Calculated properties

* BaAu2Te2 (barium gold telluride) (I41/amd, tetragonal): r²SCAN+rVV10 shifted to the HSE06 gap calculated offset of the absorption onset above the band gap 0.07 eV, direct-transition absorption onset at α = 10 × 10⁴ cm⁻¹ 3.23 eV, direct contribution to the absorption coefficient at 589 nm 1.9 per μm, maximum theoretical PV efficiency for a 0.5-micrometer-thick absorber (direct absorption only) 23.2 %
* RuBr4 (ruthenium bromide) (P2/m, monoclinic): r²SCAN+rVV10 shifted to the HSE06 gap calculated offset of the absorption onset above the band gap 0.04 eV, direct-transition absorption onset at α = 10 × 10⁴ cm⁻¹ 1.67 eV, direct contribution to the absorption coefficient at 589 nm 40 per μm, maximum theoretical PV efficiency for a 0.5-micrometer-thick absorber (direct absorption only) 30.2 %
* KPu(PO4)2 (C2/m, monoclinic): r²SCAN shifted to the HSE06 gap calculated offset of the absorption onset above the band gap 0.11 eV, direct-transition absorption onset at α = 10 × 10⁴ cm⁻¹ 2.93 eV, direct contribution to the absorption coefficient at 589 nm 0.00 per μm, maximum theoretical PV efficiency for a 0.5-micrometer-thick absorber (direct absorption only) 16.7 %
* Cs2PbI3Cl (Immm): r²SCAN+rVV10 shifted to the HSE06 gap calculated offset of the absorption onset above the band gap 0.00 eV, direct-transition absorption onset at α = 10 × 10⁴ cm⁻¹ 3.14 eV, direct contribution to the absorption coefficient at 589 nm 0.00 per μm, maximum theoretical PV efficiency for a 0.5-micrometer-thick absorber (direct absorption only) 12.3 %
* NaRuBr6 (sodium ruthenium bromide) (P42/m, tetragonal): r²SCAN+rVV10 shifted to the HSE06 gap calculated offset of the absorption onset above the band gap 0.06 eV, direct-transition absorption onset at α = 10 × 10⁴ cm⁻¹ 1.24 eV, direct contribution to the absorption coefficient at 589 nm 35 per μm, maximum theoretical PV efficiency for a 0.5-micrometer-thick absorber (direct absorption only) 31.3 %
* MgCdSeS (R3m): r²SCAN+rVV10 shifted to the HSE06 gap calculated offset of the absorption onset above the band gap 0.04 eV, direct-transition absorption onset at α = 10 × 10⁴ cm⁻¹ 3.74 eV, direct contribution to the absorption coefficient at 589 nm 0.00 per μm, maximum theoretical PV efficiency for a 0.5-micrometer-thick absorber (direct absorption only) 14.1 %
* CaV4O8 (calcium vanadium oxide) (C2/m, monoclinic): r²SCAN+U shifted to the HSE06 gap calculated offset of the absorption onset above the band gap 0.00 eV, direct-transition absorption onset at α = 10 × 10⁴ cm⁻¹ 1.87 eV, direct contribution to the absorption coefficient at 589 nm 12 per μm, maximum theoretical PV efficiency for a 0.5-micrometer-thick absorber (direct absorption only) 27.0 %
* Ba4BiPO (I4mm, tetragonal): r²SCAN+rVV10 shifted to the HSE06 gap calculated offset of the absorption onset above the band gap 0.03 eV, direct-transition absorption onset at α = 10 × 10⁴ cm⁻¹ 2.19 eV, direct contribution to the absorption coefficient at 589 nm 7.6 per μm, maximum theoretical PV efficiency for a 0.5-micrometer-thick absorber (direct absorption only) 31.6 %
* Mg3Nb6O11 (P-3m1): r²SCAN shifted to the HSE06 gap calculated offset of the absorption onset above the band gap 0.46 eV, direct-transition absorption onset at α = 10 × 10⁴ cm⁻¹ 2.65 eV, direct contribution to the absorption coefficient at 589 nm 2.0 per μm, maximum theoretical PV efficiency for a 0.5-micrometer-thick absorber (direct absorption only) 18.0 %
* K2UNpS6 (potassium uranium neptunium sulfide) (P21/c, monoclinic): r²SCAN+rVV10 shifted to the HSE06 gap calculated offset of the absorption onset above the band gap 0.11 eV, direct-transition absorption onset at α = 10 × 10⁴ cm⁻¹ 1.76 eV, direct contribution to the absorption coefficient at 589 nm 30 per μm, maximum theoretical PV efficiency for a 0.5-micrometer-thick absorber (direct absorption only) 29.0 %
* La3BO3N2 (Pnma): r²SCAN shifted to the HSE06 gap calculated offset of the absorption onset above the band gap 1.03 eV, direct-transition absorption onset at α = 10 × 10⁴ cm⁻¹ 3.85 eV, direct contribution to the absorption coefficient at 589 nm 0.00 per μm, maximum theoretical PV efficiency for a 0.5-micrometer-thick absorber (direct absorption only) 3.8 %
* SrSn2Se4 (strontium tin selenide) (Pnma, orthorhombic): r²SCAN+rVV10 shifted to the HSE06 gap calculated offset of the absorption onset above the band gap 0.33 eV, direct-transition absorption onset at α = 10 × 10⁴ cm⁻¹ 2.03 eV, direct contribution to the absorption coefficient at 589 nm 12 per μm, maximum theoretical PV efficiency for a 0.5-micrometer-thick absorber (direct absorption only) 21.9 %
* Cu2ZrSe3 (copper zirconium selenide) (P21/m, monoclinic): r²SCAN+rVV10 shifted to the HSE06 gap calculated offset of the absorption onset above the band gap 0.07 eV, direct-transition absorption onset at α = 10 × 10⁴ cm⁻¹ 1.81 eV, direct contribution to the absorption coefficient at 589 nm 11 per μm, maximum theoretical PV efficiency for a 0.5-micrometer-thick absorber (direct absorption only) 28.0 %
* Li4ScPu3Se8 (lithium scandium plutonium selenide) (R-3m, rhombohedral): r²SCAN shifted to the HSE06 gap calculated offset of the absorption onset above the band gap 0.01 eV, direct-transition absorption onset at α = 10 × 10⁴ cm⁻¹ 2.48 eV, direct contribution to the absorption coefficient at 589 nm 7.0 per μm, maximum theoretical PV efficiency for a 0.5-micrometer-thick absorber (direct absorption only) 25.3 %
* Cs5SiP3 (Pnma, orthorhombic): r²SCAN+rVV10 shifted to the HSE06 gap calculated offset of the absorption onset above the band gap 0.31 eV, direct-transition absorption onset at α = 10 × 10⁴ cm⁻¹ 2.37 eV, direct contribution to the absorption coefficient at 589 nm 3.7 per μm, maximum theoretical PV efficiency for a 0.5-micrometer-thick absorber (direct absorption only) 21.2 %
* Tl2Fe2Br7 (thallium iron bromide) (Cm, monoclinic): r²SCAN+U+rVV10 shifted to the HSE06 gap calculated offset of the absorption onset above the band gap 0.12 eV, direct-transition absorption onset at α = 10 × 10⁴ cm⁻¹ 3.20 eV, direct contribution to the absorption coefficient at 589 nm 0.00 per μm, maximum theoretical PV efficiency for a 0.5-micrometer-thick absorber (direct absorption only) 11.3 %
* Rb2Y2HfSe6 (rubidium yttrium hafnium selenide) (C2/m, monoclinic): r²SCAN+rVV10 shifted to the HSE06 gap calculated offset of the absorption onset above the band gap 0.83 eV, direct-transition absorption onset at α = 10 × 10⁴ cm⁻¹ 3.33 eV, direct contribution to the absorption coefficient at 589 nm 0.00 per μm, maximum theoretical PV efficiency for a 0.5-micrometer-thick absorber (direct absorption only) 2.1 %
* TbMoB4 (terbium molybdenum boride) (Pbam, orthorhombic): r²SCAN shifted to the HSE06 gap (remark: 4f levels left out) calculated offset of the absorption onset above the band gap 0.14 eV, direct-transition absorption onset at α = 10 × 10⁴ cm⁻¹ 0.96 eV, direct contribution to the absorption coefficient at 589 nm 53 per μm, maximum theoretical PV efficiency for a 0.5-micrometer-thick absorber (direct absorption only) 12.1 %
* AgPSe3 (C2/m, monoclinic): r²SCAN+rVV10 shifted to the HSE06 gap calculated offset of the absorption onset above the band gap 0.22 eV, direct-transition absorption onset at α = 10 × 10⁴ cm⁻¹ 1.87 eV, direct contribution to the absorption coefficient at 589 nm 19 per μm, maximum theoretical PV efficiency for a 0.5-micrometer-thick absorber (direct absorption only) 23.9 %
* Cs5AgPoO2 (P4/mmm, tetragonal): r²SCAN+rVV10 shifted to the HSE06 gap calculated offset of the absorption onset above the band gap 0.71 eV, direct-transition absorption onset at α = 10 × 10⁴ cm⁻¹ 3.26 eV, direct contribution to the absorption coefficient at 589 nm 0.00 per μm, maximum theoretical PV efficiency for a 0.5-micrometer-thick absorber (direct absorption only) 5.4 %
* Ba2NdRuO6 (barium neodymium ruthenium oxide) (C2/m, monoclinic): r²SCAN shifted to the HSE06 gap (remark: 4f levels left out) calculated offset of the absorption onset above the band gap 0.64 eV, direct-transition absorption onset at α = 10 × 10⁴ cm⁻¹ 3.08 eV, direct contribution to the absorption coefficient at 589 nm 0.00 per μm, maximum theoretical PV efficiency for a 0.5-micrometer-thick absorber (direct absorption only) 5.2 %
* SrCaPI (R3m): r²SCAN+rVV10 shifted to the HSE06 gap calculated offset of the absorption onset above the band gap 0.24 eV, direct-transition absorption onset at α = 10 × 10⁴ cm⁻¹ 2.90 eV, direct contribution to the absorption coefficient at 589 nm 0.00 per μm, maximum theoretical PV efficiency for a 0.5-micrometer-thick absorber (direct absorption only) 10.3 %
* LiRaAs (lithium radium arsenide) (P63/mmc, hexagonal): r²SCAN+rVV10 shifted to the HSE06 gap calculated offset of the absorption onset above the band gap 0.03 eV, direct-transition absorption onset at α = 10 × 10⁴ cm⁻¹ 2.10 eV, direct contribution to the absorption coefficient at 589 nm 10 per μm, maximum theoretical PV efficiency for a 0.5-micrometer-thick absorber (direct absorption only) 31.3 %
* CsK2Cu3P2 (cesium potassium copper phosphide) (R-3m, rhombohedral): r²SCAN+rVV10 shifted to the HSE06 gap calculated offset of the absorption onset above the band gap 0.07 eV, direct-transition absorption onset at α = 10 × 10⁴ cm⁻¹ 2.51 eV, direct contribution to the absorption coefficient at 589 nm 2.3 per μm, maximum theoretical PV efficiency for a 0.5-micrometer-thick absorber (direct absorption only) 21.4 %
* GdPSeS3 (P21/m, monoclinic): r²SCAN+rVV10 shifted to the HSE06 gap calculated offset of the absorption onset above the band gap 0.51 eV, direct-transition absorption onset at α = 10 × 10⁴ cm⁻¹ 3.64 eV, direct contribution to the absorption coefficient at 589 nm 0.00 per μm, maximum theoretical PV efficiency for a 0.5-micrometer-thick absorber (direct absorption only) 3.8 %
* VSbS3 (Pnma, orthorhombic): r²SCAN+rVV10 shifted to the HSE06 gap calculated offset of the absorption onset above the band gap 0.17 eV, direct-transition absorption onset at α = 10 × 10⁴ cm⁻¹ 1.59 eV, direct contribution to the absorption coefficient at 589 nm 20 per μm, maximum theoretical PV efficiency for a 0.5-micrometer-thick absorber (direct absorption only) 28.8 %
* VO2 (vanadium oxide) (P-1, triclinic): r²SCAN+U shifted to the HSE06 gap calculated offset of the absorption onset above the band gap 0.14 eV, direct-transition absorption onset at α = 10 × 10⁴ cm⁻¹ 2.45 eV, direct contribution to the absorption coefficient at 589 nm 0.00 per μm, maximum theoretical PV efficiency for a 0.5-micrometer-thick absorber (direct absorption only) 15.1 %
* Cu2ZrTeS2 (C2/m): r²SCAN shifted to the HSE06 gap calculated offset of the absorption onset above the band gap 0.22 eV, direct-transition absorption onset at α = 10 × 10⁴ cm⁻¹ 1.37 eV, direct contribution to the absorption coefficient at 589 nm 16 per μm, maximum theoretical PV efficiency for a 0.5-micrometer-thick absorber (direct absorption only) 19.0 %
* Ca5Al2As6 (Pbam): r²SCAN shifted to the HSE06 gap calculated offset of the absorption onset above the band gap 0.56 eV, direct-transition absorption onset at α = 10 × 10⁴ cm⁻¹ 2.29 eV, direct contribution to the absorption coefficient at 589 nm 8.9 per μm, maximum theoretical PV efficiency for a 0.5-micrometer-thick absorber (direct absorption only) 21.4 %
* Cs3Ho2ScTe6 (cesium holmium scandium telluride) (C2/m, monoclinic): r²SCAN+rVV10 shifted to the HSE06 gap (remark: 4f levels left out) calculated offset of the absorption onset above the band gap 0.82 eV, direct-transition absorption onset at α = 10 × 10⁴ cm⁻¹ 2.72 eV, direct contribution to the absorption coefficient at 589 nm 0.00 per μm, maximum theoretical PV efficiency for a 0.5-micrometer-thick absorber (direct absorption only) 7.5 %
* Rb4Np3PuS8 (rubidium neptunium plutonium sulfide) (R-3m, rhombohedral): r²SCAN+rVV10 shifted to the HSE06 gap calculated offset of the absorption onset above the band gap 0.03 eV, direct-transition absorption onset at α = 10 × 10⁴ cm⁻¹ 2.15 eV, direct contribution to the absorption coefficient at 589 nm 6.3 per μm, maximum theoretical PV efficiency for a 0.5-micrometer-thick absorber (direct absorption only) 24.9 %
* AlPSe (C2/m): r²SCAN+rVV10 shifted to the HSE06 gap calculated offset of the absorption onset above the band gap 0.67 eV, direct-transition absorption onset at α = 10 × 10⁴ cm⁻¹ 3.85 eV, direct contribution to the absorption coefficient at 589 nm 1.2 per μm, maximum theoretical PV efficiency for a 0.5-micrometer-thick absorber (direct absorption only) 16.7 %